Calculated properties

- monoclinic Ca$_3$Ag$_4$In$_2$(010) surface (C2/m, monoclinic), top layer Ca$_3$Ag$_4$In$_2$, then Ca$_3$Ag$_4$In$_2$: r2SCAN work function 3.6 eV